r²SCAN gives monoclinic Ca1 Li3 N4 Si1 Y1 (space group C2/m) a total magnetic moment of 0.00 μB/formula unit.

GGA-PBE gives CuAl4Sb3Te2 (space group C2) a total magnetic moment of 0.00 μB/formula unit.

r²SCAN gives Ta4C3N (space group Pm-3m) a total magnetic moment of 0.00 μB/formula unit.

HSE predicts that tetragonal Al1 Co2 Cu2 Ga1 Ru2 (space group P4mm) (remark: another spin order may be lower) has a total magnetic moment of 4.98 μB/formula unit.